DFT results

[PBEsol] ordered Hf0.25Ti0.75N [Cmmm]: unit cell volume (16 atoms) = 157.9 Å³, volume per atom = 9.867 Å³
[PBE+D3(BJ)] cubic BP: cell volume = 91.45 Å³, number of formula units Z = 4, volume per atom = 11.43 Å³
[r2SCAN] Ir2AgZn9 [P4/mmm]: unit cell volume = 167.8 Å³, number of atoms in the cell = 12
[HSE06] W2Ni [I4/mcm]: volume of the unit cell = 166.9 Å³, number of formula units Z = 4
[PBEsol] LiAgF2 [R-3m]: cell volume (hexagonal axes, Z = 3) = 140.5 Å³, volume per atom = 11.71 Å³
[MACE-MPA-0 (machine-learned potential)] CsCrCl3 [C2/m] (remark: not the ground state): cell volume (Z = 4) = 602.5 Å³, volume per atom = 30.12 Å³
[r2SCAN] CsBa2PtAg5 [P-6m2]: volume of the conventional unit cell = 276.8 Å³, number of atoms in the cell = 9
[r2SCAN] Cd3S2Se [Immm]: cell volume (Z = 2) = 254.0 Å³
[r2SCAN] ordered Mg0.5Cd0.5Se [Amm2]: cell volume = 460.3 Å³, number of atoms in the cell = 16, volume per atom = 28.77 Å³
[r2SCAN] ScMg3Rh4 [R-3m]: volume of the conventional unit cell (hexagonal axes) = 363.8 Å³, number of atoms in the cell = 24
[r2SCAN] Li2Pd3Au7 [Fmmm]: unit-cell volume (Z = 4) = 774.2 Å³
[HSE06+D3(BJ)] AsP [P-3m1]: unit cell volume (Z = 2) = 82.96 Å³, volume per atom = 20.74 Å³
[PBEsol] SrCaSnPbO6 [I-4]: cell volume V = 272.4 Å³, number of formula units Z = 2
[PET-OMat-S (machine-learned potential)] TiNiCu2 [P4/nmm]: cell volume = 102.0 Å³, number of formula units Z = 2
[r2SCANh] Mg2CdSb2 [Ibca]: unit cell volume = 2380 Å³, number of formula units Z = 16
[LDA] CrCoFe6 [I4/mmm] (remark: doubtful): conventional cell volume (Z = 2) = 167.5 Å³, volume per atom = 10.47 Å³
[r2SCAN] SrRu2Si [P21/m]: volume of the conventional unit cell = 320.5 Å³, number of formula units Z = 4, volume per atom = 20.03 Å³
[PET-OMat-S (machine-learned potential)] MgNi2In [P4/mmm]: volume of the conventional unit cell (4 atoms) = 58.96 Å³
[PBEsol] HfZr3C2N2 [C2/m]: cell volume (16 atoms) = 194.6 Å³, volume per atom = 12.16 Å³
[r2SCAN+rVV10] Si5C4Ge [R3m] (remark: doubtful: the cells may differ in a second way, such as a distortion that only some of them made, so their differences needn't come from the stated change): cell volume V (hexagonal axes) = 383.0 Å³, number of formula units Z = 3
[PET-OMat-S (machine-learned potential)] Cu2SiSe2Te [Imm2]: unit cell volume (12 atoms) = 275.6 Å³, volume per atom = 22.97 Å³
[r2SCAN] RhTe [R-3m]: volume of the unit cell (hexagonal axes) = 268.3 Å³, number of atoms in the cell = 12
[mBEEF] RbLiZnSe2 [I-4m2]: volume of the conventional unit cell = 249.5 Å³, number of atoms in the cell = 10
[MACE-MPA-0 (machine-learned potential)] Pd7Cu5 [C2/m]: volume of the unit cell = 340.3 Å³, number of atoms in the cell = 24
[r2SCAN] TiWAu [P-3m1]: unit cell volume = 97.64 Å³, number of atoms in the cell = 6, volume per atom = 16.27 Å³
[SevenNet-0 (machine-learned potential)] Sc3GaN4 [R-3m]: unit cell volume (hexagonal axes) = 263.0 Å³, number of formula units Z = 3, volume per atom = 10.96 Å³
[PBEsol] YNbO4 [Pmn21]: cell volume (12 atoms) = 149.7 Å³
[MS0] BaCaOsO6 [P3]: conventional cell volume (9 atoms) = 120.7 Å³, volume per atom = 13.41 Å³
[PBEsol] CCrMo [P3m1]: unit cell volume (9 atoms) = 98.64 Å³
[rigid-ion Morse (force field)] α-quartz SiO2 [P3221]: unit-cell volume = 114.1 Å³, number of formula units Z = 3, volume per atom = 12.68 Å³
[revPBE] RbGaF4 [I-4m2]: volume of the conventional unit cell = 250.1 Å³, number of atoms in the cell = 12
[PBE] LaAuSb2 [P4/nmm]: cell volume V = 212.7 Å³, number of atoms in the cell = 8